First-principles data

Q: What does r²SCAN give for Zr₄RhN₂ (space group Cmcm)?
A: The volume-specific absorption cross-section σ_abs/V of a small sphere in H₂O (400–700 nm) is 18 μm²/μm³ and the volume-specific absorption cross-section σ_abs/V of a small sphere in H₂O (700–1350 nm) is 4.5 μm²/μm³.